Computed values

We ran r2SCAN on Mg3BiN (Pm-3m) and found that its conventional cell volume (5 atoms) is 84.95 Å³ and its volume per atom is 16.99 Å³. We ran r2SCAN on VNb3C2P2 (P3m1) and found that its conventional cell volume (8 atoms) is 104.1 Å³.